Computed values

r²SCAN predicts that La4Pd12Zn (Im-3m, #229) has an EFG tensor eigenvalue V_zz for La of -2.07 ×10²¹ V/m², a lanthanum electric field gradient (EFG) asymmetry parameter of 0.00, a magnitude of e²qQ/h at the La site of 10.3 MHz, a highest NQR transition frequency for La of 2.21 MHz and an EFG tensor eigenvalue V_zz for Zn of 0.00 ×10²¹ V/m².
PET-OMat-S (machine-learned potential) predicts that SrMoF6 (P312, #149) (+1.6% biaxial strain in the (11-20) plane, other dimensions held) has an energy relative to the unstrained structure of 1.948 meV per atom and a half-trace of the in-plane stress tensor (compression negative) of 1.048 GPa.